Within PET-OMAD-S (machine-learned potential), monoclinic WTeMo2O12 [Cm, monoclinic] is found to have a unit-cell volume of 454.7 Å³ and a number of atoms in the cell of 32.
rhombohedral Pt3Co3Fe [R3m, rhombohedral] was studied in MACE-MPA-0 (machine-learned potential), where its unit-cell volume (hexagonal axes, Z = 3) equals 283.8 Å³ and its volume per atom equals 13.51 Å³.
hexagonal Fe2LiKO4 [P-62c, hexagonal] was studied in r2SCAN, where its unit-cell volume equals 246.4 Å³ and its number of atoms in the cell equals 16.
trigonal Mg3Sc9B12F2 [P31m, trigonal] was studied in r2SCAN, where its unit-cell volume equals 335.4 Å³ and its number of atoms in the cell equals 26.
rhombohedral AuLuH2F2 [R3m, rhombohedral] was studied in PBE+D3(BJ), where its unit-cell volume (hexagonal axes, 18 atoms) equals 262.7 Å³.
K2O6BrCl [R3m] was studied in SevenNet-0 (machine-learned potential), where its unit-cell volume (hexagonal axes) equals 557.5 Å³ and its number of formula units Z equals 3.
orthorhombic CdCs2Ge3S8 [P212121, orthorhombic] was studied in vdW-DF2, where its unit-cell volume (56 atoms) equals 1751 Å³.
Within SevenNet-l3i5 (machine-learned potential), hexagonal AgGdO2 [P63/mmc, hexagonal] is found to have a unit-cell volume (8 atoms) of 141.9 Å³.
Within r2SCAN+D3(BJ), triclinic C10H6O2 [P-1, triclinic] is found to have a unit-cell volume (Z = 2) of 351.0 Å³.
monoclinic GaAlIn6P8 [Pm, monoclinic] was studied in MACE-MPA-0 (machine-learned potential), where its unit-cell volume equals 403.3 Å³ and its number of formula units Z equals 1.
Within HSE06, wolframite-type MgWO4 [P2/c] is found to have a unit-cell volume of 131.3 Å³ and a number of formula units Z of 2.
Within r2SCAN, triclinic PdTlSb2O8 [P-1, triclinic] is found to have a unit-cell volume of 147.0 Å³ and a number of formula units Z of 1.
Within r2SCAN, rhombohedral CoFe3MnSc [R3m, rhombohedral] is found to have a unit-cell volume (hexagonal axes) of 245.4 Å³ and a number of formula units Z of 3.
Within PBE, monoclinic Sn2Ga2Ni3 [Cm, monoclinic] is found to have a unit-cell volume of 231.4 Å³ and a number of atoms in the cell of 14.
Within PBEsol, triclinic Ba4Si3GeO12 [P1, triclinic] is found to have a unit-cell volume of 321.5 Å³ and a number of formula units Z of 1.
orthorhombic Al2Cu3Pd [Fddd, orthorhombic] was studied in r2SCAN, where its unit-cell volume equals 618.2 Å³, its number of atoms in the cell equals 48 and its volume per atom equals 12.88 Å³.
YGaF6 [Fm-3m] was studied in mBEEF, where its unit-cell volume equals 536.5 Å³ and its number of formula units Z equals 4.
4H-ZnS was studied in LDA, where its unit-cell volume (Z = 4) equals 151.5 Å³.
tetragonal ZnCdTe2 [P-4m2, tetragonal] was studied in Stillinger-Weber (force field), where its unit-cell volume equals 124.2 Å³ and its number of formula units Z equals 1.
YHg2 [P6/mmm] was studied in r2SCAN, where its unit-cell volume equals 71.52 Å³, its number of atoms in the cell equals 3 and its volume per atom equals 23.84 Å³.
orthorhombic Hf8N9 [Immm, orthorhombic] was studied in r2SCAN, where its unit-cell volume equals 413.4 Å³ and its number of formula units Z equals 2.
TlCuF5 [C2/c] was studied in r2SCAN+rVV10, where its unit-cell volume equals 380.8 Å³ and its number of atoms in the cell equals 28.
hexagonal TlNaTe2 [P-6m2, hexagonal] was studied in r2SCAN+rVV10, where its unit-cell volume equals 140.1 Å³, its number of atoms in the cell equals 4 and its volume per atom equals 35.02 Å³.
orthorhombic Ti2NbHfC4 [Pmm2, orthorhombic] was studied in HSE06, where its unit-cell volume equals 87.02 Å³, its number of atoms in the cell equals 8 and its volume per atom equals 10.88 Å³.